Calculated properties

## FeMn3 (I4/mmm)
r²SCAN results
elastic tensor component C11: 163 GPa
elastic tensor component C12: 68.3 GPa
elastic tensor component C13: 76.6 GPa
elastic tensor component C33: 144 GPa
elastic tensor component C44: 95.9 GPa
elastic tensor component C66: 116 GPa